Simulation summary

* Sc₅SiTe₅ (C2/m): r2SCAN+rVV10 bulk modulus 60 GPa
* CrMnRu (Imma): r2SCAN Cr-3d N(EF) per eV per Cr atom 0.75, Mn-3d N(EF) per eV per Mn atom 0.87, Ru-4d N(EF) per eV per Ru atom 0.98